Simulation summary

Mg2ZnO3 (P-3m1) was studied in r²SCAN+rVV10, from the elastic constants, where its polycrystalline longitudinal sound velocity equals 8.20 km/s, its polycrystalline transverse sound velocity equals 4.74 km/s and its Θ$_{D}$ (elastic) equals 739 K. Al2Si2O7 (C2/c) was studied in r²SCAN, from the elastic constants, where its polycrystalline longitudinal sound velocity equals 9.09 km/s, its polycrystalline transverse sound velocity equals 5.26 km/s and its Θ$_{D}$ (elastic) equals 784 K.